{"compound": "Sr2NiSi2", "space_group": "C2/m", "method": "r2SCAN", "resistivity × MFP, worst axis [×10⁻¹⁶ Ω m²]": 59.4}
{"compound": "Ca3Ni2Ga3", "space_group": "Cmcm", "method": "r2SCAN", "resistivity × MFP, worst axis [×10⁻¹⁶ Ω m²]": 77.7}
{"compound": "InCrTe2", "space_group": "P-3m1", "method": "r²SCAN+rVV10", "resistivity × MFP, worst axis [×10⁻¹⁶ Ω m²]": 67.8}
{"compound": "orthorhombic Cr2B", "method": "r2SCAN", "resistivity × MFP, worst axis [×10⁻¹⁶ Ω m²]": 39.1}
{"compound": "Mg3Pd2Sn", "space_group": "P4/mmm", "method": "r2SCAN", "resistivity × MFP, worst axis [×10⁻¹⁶ Ω m²]": 14.2}
{"compound": "YScAu4Zn2", "space_group": "R-3m", "method": "r2SCAN", "resistivity × MFP, worst axis [×10⁻¹⁶ Ω m²]": 15.8}
{"compound": "Sr2Au12Zn5", "space_group": "R-3m", "method": "r2SCAN", "resistivity × MFP, worst axis [×10⁻¹⁶ Ω m²]": 17.0}
{"compound": "Ta4Nb5V", "space_group": "P4/mmm", "method": "r2SCAN", "resistivity × MFP, worst axis [×10⁻¹⁶ Ω m²]": 12.3}
{"compound": "NdRuSi", "space_group": "P4/nmm", "method": "r2SCAN", "resistivity × MFP, worst axis [×10⁻¹⁶ Ω m²]": 18.0}
{"compound": "Y2IrGe2", "space_group": "C2/m", "method": "r2SCAN", "resistivity × MFP, worst axis [×10⁻¹⁶ Ω m²]": 34.7}
{"compound": "La2TiIr4Ga3", "space_group": "P-4m2", "method": "r2SCAN", "resistivity × MFP, worst axis [×10⁻¹⁶ Ω m²]": 36.2}
{"compound": "Ca3Ni4Ge4", "space_group": "Immm", "method": "r2SCAN", "resistivity × MFP, worst axis [×10⁻¹⁶ Ω m²]": 40.8}